Q: What does PBEsol+DMFT give for RuOCl2 [No. 71] (at p = 6 GPa)?
A: The electronic heat capacity coefficient γ is 2.892 mJ/(mol K²).

Task: estimate the PBEsol+DMFT result for HfZr2Ti3Sn3 [No. 38].
Answer: electronic heat capacity coefficient γ 14.931 mJ/(mol K²)

Q: What does PBEsol+DMFT give for the (001) surface of RhCo [No. 141] (12.9 Å thick)?
A: The electronic heat capacity coefficient γ is 22.24 mJ/(mol K²).

Task: estimate the PBEsol+DMFT result for TaWV2S8 [No. 25] (+1.6% equibiaxial strain in (010)).
Answer: electronic heat capacity coefficient γ 32.26 mJ/(mol K²)

Q: What does PBEsol+DMFT give for NbWSe3Te [P3m1]?
A: The electronic heat capacity coefficient γ is 13.182 mJ/(mol K²).

Task: estimate the PBEsol+DMFT result for ZrNb [No. 129].
Answer: electronic heat capacity coefficient γ 7.710 mJ/(mol K²)
In experiments on Nb0.5Zr0.5 (alloy, bcc, Im-3m), the Sommerfeld coefficient is 8.3 mJ/(mol K²).

Task: estimate the PBEsol+DMFT result for CaRhCoP2 [I-4m2] (at 8 GPa).
Answer: electronic heat capacity coefficient γ 9.450 mJ/(mol K²)

Task: estimate the PBEsol+DMFT result for MoVSe4 [No. 51].
Answer: electronic heat capacity coefficient γ 11.496 mJ/(mol K²)